Simulation summary

## Mg8IrAg2 (space group Immm)
r2SCAN meta-GGA results
unit cell volume (Z = 2): 419.5 Å³

## Hg2SeTe (space group #166)
PET-OMat-S (machine-learned potential) results
unit cell volume (hexagonal axes, 12 atoms): 321.8 Å³

## MnFe3Co (space group Imm2)
PET-OMat-S (machine-learned potential) results
unit cell volume (10 atoms): 110.1 Å³

## PdCu2Sn4 (space group R-3m)
GGA-PBEsol results
unit cell volume (hexagonal axes, Z = 3): 421.3 Å³
volume per atom: 20.06 Å³

## LaZn4Ga (space group #65)
r2SCAN meta-GGA results
unit cell volume (Z = 2): 217.1 Å³
volume per atom: 18.09 Å³

## SrCaScInTe4 (space group P2/m)
r2SCAN meta-GGA results
unit cell volume (Z = 1): 266.1 Å³

## HfZrSi2O8 (space group #82)
MACE-MPA-0+D3(BJ) (machine-learned potential) results
unit cell volume: 238.2 Å³
number of formula units Z: 2

## barium tetrafluoroborate (space group #12)
r2SCAN+rVV10 results
unit cell volume (Z = 2): 269.7 Å³
volume per atom: 12.26 Å³

## δ′-niobium nitride (space group #194)
PET-MAD-S 1.6 (machine-learned potential) results
unit cell volume (Z = 2): 42.87 Å³
volume per atom: 10.72 Å³

## Nb2Sn2S5Se3 (space group #8)
rev-vdW-DF2 results
unit cell volume (24 atoms): 562.6 Å³

## SnMo2Se2Te4 (space group #156)
r2SCAN+rVV10 results
unit cell volume: 239.4 Å³
number of atoms in the cell: 9

## Zn5STe4 (space group #44)
Stillinger-Weber (force field) results
unit cell volume: 531.0 Å³
number of formula units Z: 2
volume per atom: 26.55 Å³

## L11 NiCu (space group #166)
GGA-PBEsol results
unit cell volume (hexagonal axes, 6 atoms): 64.52 Å³
volume per atom: 10.75 Å³

## ZnBe3Se4 (space group #215)
r2SCAN+rVV10 results
unit cell volume (Z = 1): 146.9 Å³

## ZrRuCuAl (space group #216)
MACE-MPA-0 (machine-learned potential) results
unit cell volume: 249.3 Å³
number of formula units Z: 4

## Pd5Ga3 (space group #55)
PET-OMat-S (machine-learned potential) results
unit cell volume (16 atoms): 241.0 Å³

## AlGaP2 (space group #115)
rSCAN results
unit cell volume: 82.05 Å³
number of formula units Z: 1
volume per atom: 20.51 Å³

## zinc blende ZnS (space group #216)
r2SCAN meta-GGA results
unit cell volume: 156.3 Å³
number of formula units Z: 4

## In2Ga4N3Sb3 (space group #156)
GGA-PBEsol results
unit cell volume: 248.0 Å³
number of atoms in the cell: 12

## TlNbV2O8 (space group P21/m)
r2SCAN meta-GGA results
unit cell volume (Z = 2): 361.2 Å³

## Ga2AlSb3 (space group Pmm2)
PET-OMAD-S (machine-learned potential) results
unit cell volume (12 atoms): 344.7 Å³

## NaCaLaF6 (space group #143)
r2SCAN+SOC results
unit cell volume: 119.3 Å³
number of formula units Z: 1

## SiGe (space group #156)
GFN1-xTB (tight binding) results
unit cell volume: 184.8 Å³
number of formula units Z: 4

## CuHg2GaSe4 (space group I-4)
r2SCAN+rVV10 results
unit cell volume: 399.4 Å³
number of atoms in the cell: 16
volume per atom: 24.96 Å³